Computed values

Calculations on F$_2$H$_2$MgO$_4$S in No. 11 with HSE06+D3 yield a total magnetic moment per formula unit of 0.00 μB.
Calculations on Na2CrO4 in Cmcm with r2SCAN+U yield a magnetic moment of 0.00 μB/formula unit.
With PBE+U, we obtain for As$_2$CdCr$_2$O$_{10}$ in No. 70 (remark: another spin order may be lower) a total spin moment per formula unit of 4.00 μB.
Calculations on FeGdMnSi$_2$ in No. 119 with PBEsol+SOC (remark: other calculations of this phase find no net moment) yield a magnetic moment per formula unit of 9.65 μB.
With DFT-r2SCAN, we obtain for Cs$_2$K$_2$O$_5$Te in No. 136 a total magnetic moment per formula unit of 0.00 μB.
Calculations on BiFeO$_6$SrZr in No. 146 with TASK (remark: not the ground state) yield a total magnetic moment of 5.00 μB per formula unit.
Calculations on As$_3$Cr$_3$La in No. 160 with r2SCAN+rVV10 yield a total spin moment of 2.88 μB/formula unit.
Calculations on FeNiO$_6$Pr$_2$ in No. 14 with r2SCAN+U (remark: 4f moments left out) yield a total magnetization of 6.0 μB per formula unit.
Calculations on TmAcSc2O6 in Pmc21 with DFT-r2SCAN (remark: 4f moments left out) yield a total magnetic moment per formula unit of 0.00 μB.
With rev-vdW-DF2, we obtain for Br$_6$HgSr$_2$ in No. 148 a net magnetic moment of 0.00 μB/formula unit.
With DFT-HSE06, we obtain for Co7CuN2 in P4/mmm (remark: another spin order may be lower) a net moment of 12.42 μB/formula unit.
Calculations on AuMn$_5$S$_8$ in No. 216 with DFT-r2SCAN yield a net moment per formula unit of 10.00 μB.
Calculations on Bi$_2$S$_6$Ta$_3$ in No. 193 with optB86b-vdW yield a magnetic moment of 0.00 μB per formula unit.
Calculations on EuPt4In in F-43m with DFT-r2SCAN yield a net magnetic moment of 6.68 μB/formula unit.
With DFT-r2SCAN, we obtain for NaOH in P63/mcm a net magnetic moment of 0.00 μB per formula unit.
Calculations on defect chalcopyrite ZnGa2Te4 in I-4 with DFT-r2SCAN yield a magnetic moment of 0.00 μB/formula unit.